Co3Ag3Sb4 (cobalt silver antimonide) (Pm, monoclinic); r2SCAN+rVV10; crystal density 9.24 g/cm3; energy above the lowest-energy combination of other phases 94 meV atom⁻¹; E_coh 3.55 eV/atom; electronic DOS g(EF) 0.43 per eV per atom
KIn4SnTe6 (potassium indium tin telluride) (P-3m1, trigonal); r2SCAN+rVV10; crystal density 6.13 g/cm3; energy above the lowest-energy combination of other phases 56 meV atom⁻¹; E_coh 3.00 eV/atom; electronic DOS g(EF) 0.24 per eV per atom
a-Zr–Ta–Si–Y–O (15.6 at.% Zr, 8.1 at.% Ta, 5.2 at.% Si, 3.6 at.% Y and 67.4 at.% O); r2SCAN+rVV10 (remark: a learned potential made the glass); mass per unit volume 5.701 g/cm3; Young's modulus 106.563 GPa; mean number of nearest neighbours around a cation 5.949; mean bond length 2.060 angstrom; per-atom formation energy -3.393 eV/atom
Cs10Mo6N15 (R-3c); DFT-r2SCAN; crystal density 4.90 g/cm3; energy above the lowest-energy combination of other phases -61 meV atom⁻¹; E_coh 4.23 eV/atom; electronic DOS g(EF) 0.20 per eV per atom
Bi2MnTiO6 (bismuth manganese titanium oxide) (Pm, monoclinic); r2SCAN+U; crystal density 7.08 g/cm3
Mn2Si3O8 (P2221, orthorhombic); DFT-r2SCAN; crystal density 3.02 g/cm3; energy above the lowest-energy combination of other phases 43 meV atom⁻¹; E_coh 5.98 eV/atom
Rb2Si4O9 (P-1); DFT-r2SCAN; crystal density 2.75 g/cm3; E_coh 5.89 eV/atom; vs experiment: Rb2Si4O9 (amorphous): density = 2.862 g/cm³
a-SiSe (atomic ratio Si:Se = 33:67); r2SCAN+rVV10 (remark: a learned potential made the glass); mass per unit volume 3.247 g/cm3; Young's modulus 12.013 GPa; CN_avg 2.663; mean bond length 2.292 angstrom; per-atom formation energy -0.390 eV/atom
a-GeAsPSe (atomic ratio Ge:As:P:Se = 16:18:7:59); r2SCAN+rVV10 (remark: a learned potential made the glass); volumetric mass density 4.15 g/cm3
a-In–Hf–Zn–Ga–O (22.3 at.% In, 9.4 at.% Hf, 4.7 at.% Zn, 2.7 at.% Ga and 60.9 at.% O); r2SCAN+rVV10 (remark: a learned potential made the glass); volumetric mass density 7.43 g/cm3
SbTeBr (Pnma, orthorhombic); r2SCAN+rVV10; crystal density 5.56 g/cm3; energy above the lowest-energy combination of other phases 10 meV atom⁻¹; E_coh 2.64 eV/atom
Ge3As2Te6 (R3m, rhombohedral); r2SCAN+rVV10; crystal density 6.21 g/cm3; vs experiment: Ge3As2Te6 (trigonal, R-3m): density = 6.29 g/cm³ (X-ray density)
Ag2Ga2Te3S (C2, monoclinic); r2SCAN+rVV10; crystal density 5.79 g/cm3; energy above the lowest-energy combination of other phases 20 meV atom⁻¹; E_coh 3.24 eV/atom
La2Pd3Ga4Ge (P-4m2); DFT-r2SCAN; crystal density 7.97 g/cm3
Mg2Ag5In2 intermetallic (Amm2, orthorhombic); DFT-r2SCAN; crystal density 8.05 g/cm3
Sr4HfSiO8 (Cmmm, orthorhombic); DFT-r2SCAN; crystal density 6.08 g/cm3; energy above the lowest-energy combination of other phases 101 meV atom⁻¹; E_coh 6.20 eV/atom